Computed values

Within r²SCAN, CuF3 (P6_322, hexagonal) is found to have a conventional cell volume (Z = 2) of 83.60 Å³.
CaNi2P4 (I4/mmm, tetragonal) was studied in SevenNet-0 (machine-learned potential), where its conventional cell volume equals 234.6 Å³ and its number of formula units Z equals 2.
Within r²SCAN, Mg2Zn2Se3Te (Cm, monoclinic) is found to have a conventional cell volume of 417.2 Å³ and a number of atoms in the cell of 16.
Within r²SCAN+rVV10, C10H16 (P-42_1c, tetragonal) is found to have a conventional cell volume of 366.1 Å³ and a number of formula units Z of 2.
Within r²SCAN+rVV10, AgZn2GaSe2S2 (Cm, monoclinic) is found to have a conventional cell volume (16 atoms) of 350.7 Å³ and a volume per atom of 21.92 Å³.
Ca3BN2Br3 (R32, rhombohedral) was studied in GGA-PBEsol, where its conventional cell volume (hexagonal axes, 108 atoms) equals 2607 Å³.
Within r²SCAN, Ti2GaO (P6_3/mmc, hexagonal) is found to have a conventional cell volume of 101.7 Å³, a number of atoms in the cell of 8 and a volume per atom of 12.71 Å³.
Within TM, CsLaSTe (R3m, rhombohedral) is found to have a conventional cell volume (hexagonal axes, 12 atoms) of 441.9 Å³.
ordered Cd0.75Mg0.25Se (R-3m, rhombohedral) was studied in PET-OMat-S (machine-learned potential), where its conventional cell volume (hexagonal axes) equals 553.6 Å³, its number of atoms in the cell equals 24 and its volume per atom equals 23.07 Å³.
AuHSe (Aem2, orthorhombic) was studied in HSE06+D3(BJ), where its conventional cell volume (Z = 4) equals 231.4 Å³ and its volume per atom equals 19.29 Å³.
Within r²SCAN, Ho2Hg (Pnma, orthorhombic) is found to have a conventional cell volume (12 atoms) of 320.8 Å³.
Within r²SCAN, Mn9Fe2N8 (C2/m, monoclinic) is found to have a conventional cell volume (38 atoms) of 380.8 Å³.
Within PET-OMat-S (machine-learned potential), Mn2Co3Pt2Ni (I-4m2, tetragonal) is found to have a conventional cell volume (Z = 2) of 186.2 Å³.
Ga6PAs4Sb (P3m1, trigonal) was studied in GFN1-xTB (tight binding), where its conventional cell volume equals 294.6 Å³ and its number of atoms in the cell equals 12.
Within DFT-LDA, In2B5N6P (R3m, rhombohedral) is found to have a conventional cell volume (hexagonal axes, Z = 3) of 377.7 Å³.
Within vdW-DF-C09, Ti3HfCN3 (Amm2, orthorhombic) is found to have a conventional cell volume (16 atoms) of 162.6 Å³.
perovskite CaSnO3 was studied in GGA-PBE, where its conventional cell volume (20 atoms) equals 256.2 Å³.
Pb5ZrTi4O15 (Cmm2) was studied in r²SCAN, where its conventional cell volume (50 atoms) equals 669.5 Å³.
PtZn2 (Fm-3m, cubic) was studied in MACE-MPA-0 (machine-learned potential), where its conventional cell volume equals 212.1 Å³ and its number of formula units Z equals 4.
InGeTe2 (R-3m, rhombohedral) was studied in r²SCAN+rVV10, where its conventional cell volume (hexagonal axes) equals 334.1 Å³ and its number of formula units Z equals 3.
Within rev-vdW-DF2, GeSe3 (P2_1/m, monoclinic) is found to have a conventional cell volume of 198.1 Å³ and a number of atoms in the cell of 8.
MnPt2Co3 (C2/m, monoclinic) was studied in HSE (remark: doubtful: the cell isn't fully relaxed), where its conventional cell volume equals 167.9 Å³ and its number of atoms in the cell equals 12.
Within r²SCAN, Pr2NiGa12 (P4/nbm, tetragonal) is found to have a conventional cell volume of 558.3 Å³ and a number of formula units Z of 2.
Within PET-OMat-S+D3(BJ) (machine-learned potential), Mg2Zn2Br3Cl5 (P1, triclinic) is found to have a conventional cell volume of 280.7 Å³ and a number of formula units Z of 1.